Computed values

| formula | symmetry | theory | result |
|---|---|---|---|
| ScCo3BeB | P6/mmm, No. 191 | DFT-PBE | conventional cell volume (Z = 2) 130.7 Å³; volume per atom 10.89 Å³ |
| Pd2Ag2Al | I4/mmm, No. 139 | mBEEF | conventional cell volume 154.6 Å³; number of formula units Z 2 |
| NbSeSI2 | P-1, No. 2 | r2SCAN+D3(BJ) | conventional cell volume (Z = 2) 296.3 Å³ |
| CrB-type PrNi | - | rVV10 | conventional cell volume 183.2 Å³; number of formula units Z 4; volume per atom 22.90 Å³ |
| Y4Ru2Te3 | C2/m, No. 12 | DFT-r2SCAN | conventional cell volume (18 atoms) 482.8 Å³ |
| Y2Cu6Zn11 | R-3m, No. 166 | DFT-r2SCAN | conventional cell volume (hexagonal axes) 834.5 Å³; number of formula units Z 3 |
| BaGe2O5 | C2/m, No. 12 | DFT-r2SCAN | conventional cell volume 594.1 Å³; number of atoms in the cell 48 |
| TiPdNi2Ge4 | Pm, No. 6 | DFT-PBEsol | conventional cell volume (8 atoms) 118.7 Å³; volume per atom 14.83 Å³ |
| CaHo3Ni4B16 | I-4m2 | DFT-PBEsol | conventional cell volume (Z = 2) 469.9 Å³; volume per atom 9.790 Å³ |
| Li2CdPbO4 | I-42m, No. 121 | DFT-r2SCAN | conventional cell volume (Z = 2) 201.4 Å³ |
| Cu2CdSiSe2Te2 | C2, No. 5 | DFT-PBEsol | conventional cell volume 391.7 Å³; number of formula units Z 2 |
| CaZn2Al2 | I4/mmm, No. 139 | DFT-PBEsol | conventional cell volume 186.9 Å³; number of atoms in the cell 10 |
| Mn6ZnSiN2 | P4/mmm, No. 123 | DFT-PBEsol | conventional cell volume (Z = 1) 102.5 Å³ |
| TlNbOCl4 | C2, No. 5 | r2SCAN+rVV10 | conventional cell volume 333.3 Å³; number of atoms in the cell 14; volume per atom 23.81 Å³ |
| Mo8Pd | I4/mmm, No. 139 | SG4 | conventional cell volume 276.7 Å³; number of formula units Z 2; volume per atom 15.37 Å³ |
| MnIn36Te18Se17 | P3m1, No. 156 | r2SCAN+rVV10 | conventional cell volume 2299 Å³; number of formula units Z 1; volume per atom 31.93 Å³ |